Simulation summary

Calculations on p-type transport in barium titanium germanate in P4bm, no. 100 with r2SCAN + SOC yield a S (900 K, doping 1e+18 cm⁻³) of 817 μV/K, a S (900 K, doping 1e+19 cm⁻³) of 619 μV/K, a S (900 K, doping 1e+20 cm⁻³) of 420 μV/K and a S (900 K, doping 1e+21 cm⁻³) of 217 μV/K.
Calculations on p-type transport in AsTeSe₂ in P1, no. 1 with r2SCAN + SOC (remark: The undoped crystal's own electrons and holes change the coefficient by 10 μV/K or more up to 10¹⁸ per cm³ at 900 K, and the second set's often at heavier doping and lower temperature too. Those values hang on the gap, and on giving electrons and holes the same relaxation time. r2SCAN usually makes a gap too narrow. HSE06 gives these bands a gap of 1.35 eV) yield a S (900 K, doping 1e+18 cm⁻³) of 375 μV/K, a S (900 K, doping 1e+19 cm⁻³) of 468 μV/K, a S (900 K, doping 1e+20 cm⁻³) of 278 μV/K and a S (900 K, doping 1e+21 cm⁻³) of 104 μV/K.
Calculations on p-type transport in InGaAl₂O₆ in C2/c, no. 15 with r2SCAN + SOC yield a S (900 K, doping 1e+18 cm⁻³) of 768 μV/K, a S (900 K, doping 1e+19 cm⁻³) of 570 μV/K, a S (900 K, doping 1e+20 cm⁻³) of 372 μV/K and a S (900 K, doping 1e+21 cm⁻³) of 178 μV/K.
With r2SCAN + SOC, we obtain for holes in Bi4SiSe7 in P-3m1 (remark: The undoped crystal's own electrons and holes change the coefficient by 10 μV/K or more up to 10¹⁹ per cm³ at 300 K, up to 10²⁰ at 600 K and up to 10²¹ at 900 K, and the second set's often at heavier doping and lower temperature too. Those values, of which some even have their sign reversed, hang on the gap, and on giving electrons and holes the same relaxation time. r2SCAN usually makes a gap too narrow. HSE06 gives these bands a gap of 0.22 eV) a S (900 K, doping 1e+18 cm⁻³) of -87 μV/K, a S (900 K, doping 1e+19 cm⁻³) of -78 μV/K and a S (900 K, doping 1e+21 cm⁻³) of 124 μV/K.
With HSE06 + SOC, we obtain for electrons in HgZnSe2 in Pmn21 a S (900 K, doping 1e+18 cm⁻³) of -325 μV/K and a S (900 K, doping 1e+19 cm⁻³) of -155 μV/K.
With HSE06 + SOC, we obtain for electrons in BaAlH5 in Pna21 a S (900 K, doping 1e+18 cm⁻³) of -763 μV/K, a S (900 K, doping 1e+19 cm⁻³) of -565 μV/K, a S (900 K, doping 1e+20 cm⁻³) of -367 μV/K and a S (900 K, doping 1e+21 cm⁻³) of -175 μV/K.
With r2SCAN + SOC, we obtain for electron carriers in In₆Se₇ in P2₁/m, no. 11 (remark: The undoped crystal's own electrons and holes change the coefficient by 10 μV/K or more up to 10¹⁸ per cm³ at 300 K, up to 10¹⁹ at 600 K and up to 10²⁰ at 900 K, and the second set's often at heavier doping and lower temperature too. Those values hang on the gap, and on giving electrons and holes the same relaxation time. r2SCAN usually makes a gap too narrow. HSE06 gives these bands a gap of 0.30 eV) a S (900 K, doping 1e+18 cm⁻³) of -70 μV/K, a S (900 K, doping 1e+19 cm⁻³) of -102 μV/K, a S (900 K, doping 1e+20 cm⁻³) of -176 μV/K and a S (900 K, doping 1e+21 cm⁻³) of -66 μV/K.
With r2SCAN + SOC, we obtain for electron carriers in TiSnO₄ in Cm, no. 8 a S (900 K, doping 1e+18 cm⁻³) of -702 μV/K, a S (900 K, doping 1e+19 cm⁻³) of -504 μV/K, a S (900 K, doping 1e+20 cm⁻³) of -309 μV/K and a S (900 K, doping 1e+21 cm⁻³) of -133 μV/K.